DFT results

Calculations on Fe2(C2O4)(HPO4)2·2H2O [P-1, no. 2] with r²SCAN+U+rVV10 yield an O rms displacement from equilibrium along a, ⟨u_a²⟩^(1/2), at 298 K of 0.119 Å, a root-mean-square displacement of oxygen atoms along b at 298 K of 0.115 Å and a u_rms,∥c(O, 298 K) of 0.113 Å.

With r2SCAN meta-GGA, we obtain for HfTiAu [P4/nmm, no. 129] a V/N of 18.7 Å^3/atom.

Calculations on a P substitutional on Si in SiSe2 [P21/c, no. 14] (site 4e at 0.34 0.15 0.72) with HSE06 hybrid DFT yield a (0/+1) donor level above the valence band of 1.57 eV, a (0/+1) donor level below the conduction band of 1.52 eV, a (-1/0) acceptor level above the valence band of 1.94 eV and a (-1/0) acceptor level below the conduction band of 1.15 eV.

Calculations on alpha-Bi2O2(SeO3) [Aem2] with PBE0 (remark: of the electrons alone, at long wavelengths) yield a RI of 2.06 and a refractive index anisotropy (Δn) of 0.128.

With r²SCAN+rVV10, we obtain for Cs6Au2I3Br [C2/m] a formation energy of -1.28 eV/atom.

Calculations on Sc2NiCuC [P4/mmm, no. 123] with r2SCAN meta-GGA yield a ⟨q_Bader⟩(Sc) of 1.61 e, a ⟨q_Bader⟩(Ni) of -0.26 e, a ⟨q_Bader⟩(Cu) of -1.27 e and a ⟨q_Bader⟩(C) of -1.70 e.

With DFT (PBEsol), we obtain for Ag2Zn [I4/mmm, no. 139] (+2.4% biaxial strain in the (100) plane) a lowest optical phonon frequency at Γ (imaginary shown as negative) of 79.24 cm-1.

With HSE06 hybrid DFT, we obtain for C54-TiSi2(111)/Si(001) interface with interstitial O (1.12×10¹⁴ per cm²) (remark: an idealized interface; the same calculation in r2SCAN failed its lab check) a dopant segregation energy (interface minus Si bulk) of -0.74 eV, an interface segregation energy relative to bulk C54-TiSi2 of -2.48 eV, a solution energy difference of the dopant, C54-TiSi2 minus Si of 1.74 eV and an n-SBH shift relative to the undoped interface of -0.04 eV.

Calculations on Hf2Ni2Sn [P42/mnm, no. 136] with r2SCAN meta-GGA (remark: metallic, and in good metals electrons carry most of the heat) yield a B/G of 1.98, a vl of 4.67 km s⁻¹, a transverse speed of sound of 2.56 km s⁻¹, an average sound velocity of 2.86 km s⁻¹, a Debye temperature of 333 K and a κ_min of 0.84 W m⁻¹ K⁻¹.

With r²SCAN+D3(BJ), we obtain for Ag2InBS4 [I-4] (+1% biaxial strain in the (001) plane) a strain energy per atom of 0.790 meV atom⁻¹ and a mean in-plane stress σ∥ (positive = tensile) of 0.632 GPa.

With r2SCAN meta-GGA, we obtain for Ti2ZnC [P63/mmc, no. 194] a ħω_max of 84 meV.

Calculations on Li2Mg3MnO6 [C2/m] with r²SCAN+SOC yield a magnetocrystalline anisotropy K of 0.0086 MJ/m³, an E_MAE of 0.0056 meV per magnetic atom and a spin magnetization μ₀M of 0.33 T.

With r²SCAN+rVV10, we obtain for Ag2CdSiTe2Se2 [C2, no. 5] a bulk modulus −V(∂P/∂V) of 44.5 GPa.

With r²SCAN+U, we obtain for CsSrFe3O6 [P21, no. 4] a stabilization energy of the most stable spin configuration found, collinear or not, relative to the trial's own configuration of 20.8 meV per magnetic atom, an energy gain of noncollinear order at fixed geometry of 18.2 meV per magnetic atom, an angle between the nearest non-collinear spins of 137 deg, an energy gain of noncollinear order over the lowest collinear state of 20.8 meV per magnetic atom, an energy gain of noncoplanar order over the lowest coplanar or collinear state of 0.0 meV per magnetic atom and a stabilization energy of the lowest collinear or noncollinear state relative to the ferromagnet of 290 meV per magnetic atom.

With r2SCAN meta-GGA, we obtain for the (10-10) surface of YCuAl [P-62m] a γ_surf of 1.53 J m-2.

With HSE06+SOC, we obtain for free carriers (electrons) in La2Pt2O7 [Fd-3m, no. 227] a maximum power factor per unit relaxation time (PF/τ) at 300 K of 7.6 ×10¹⁰ W/(m K² s), a maximum power factor per unit relaxation time (PF/τ) at 600 K of 20 ×10¹⁰ W/(m K² s) and a maximum power factor per unit relaxation time (PF/τ) at 900 K of 33 ×10¹⁰ W/(m K² s).

Calculations on antisite Cd on the Zn sublattice in CdZnO2 [Pna21, no. 33] (in the growth that favours it most) with r²SCAN with HSE06 band edges yield a midgap formation energy of 0.43 eV.

Calculations on InNbS2 [P-6m2, no. 187] with r2SCAN meta-GGA yield an In 5s partial density of states at the Fermi level per eV per In atom of 0.25, an In 5p partial density of states at the Fermi level per eV per In atom of 0.15, a Nb 4d partial density of states at the Fermi level per eV per Nb atom of 0.70 and a S 3p partial density of states at the Fermi level per eV per S atom of 0.16.

Calculations on HgZn4Te5 [R3m, no. 160] (+1.5% uniaxial strain along [1-100]) with HSE06 hybrid DFT yield a lowest optical phonon frequency at Γ (imaginary shown as negative) of 23.13 cm-1.

With r2SCAN meta-GGA, we obtain for MgInBr2Cl [P4/mmm, no. 123] a reciprocal of the direction-averaged inverse hole effective mass of 0.574 m₀.

Calculations on NaIrTe2 [P-3m1, no. 164] with SG4 yield a lowest optical phonon frequency at Γ (imaginary shown as negative) of 112.0 cm-1.

Calculations on B4P3Sb [P3m1, no. 156] with DFT-LDA yield a V/N of 12.8 Å^3/atom.

Calculations on C2BiO3 [C2/m, no. 12] with DFT-LDA yield an electron effective mass of 2.17 m₀.

Calculations on Ag3Cu4O8 [C2/m] with r2SCAN meta-GGA yield a theoretical energy band gap of 0.00 eV.